r2SCAN meta-GGA predicts that the B2 IrGa(100) surface (top layer a half-occupied layer of Ga, then Ir) has a tensile surface stress averaged over directions of 3.0 N/m.

r2SCAN meta-GGA predicts that the FeCoP(100) surface (Pnma) (top layer Fe, then Co) has a tensile surface stress averaged over directions of -1.8 N/m.

r2SCAN+rVV10 predicts that the CdZnSe2(001) surface (Pnma) (top layer Se, then Cd) has a tensile surface stress averaged over directions of -0.4 N/m.

r2SCAN+rVV10 predicts that the rocksalt PbPo(111) surface (top layer a half-occupied layer of Po, then Pb) has a tensile surface stress averaged over directions of 0.3 N/m.